Simulation summary

| Crystal | Space group | Method | Result |
|---|---|---|---|
| Na3LiPa2S6 | C2/m | r²SCAN | mean Bader basin volume V$_{Bader}$ of Na 9.4 Å^3; mean Bader basin volume V$_{Bader}$ of Li 4.2 Å^3; mean Bader basin volume V$_{Bader}$ of Pa 20.1 Å^3; mean Bader basin volume V$_{Bader}$ of S 34.0 Å^3 |
| YIr$_{2}$Sn$_{2}$ | P4/nmm | r²SCAN | mean Bader basin volume V$_{Bader}$ of Y 16.6 Å^3; mean Bader basin volume V$_{Bader}$ of Ir 25.4 Å^3; mean Bader basin volume V$_{Bader}$ of Sn 18.8 Å^3 |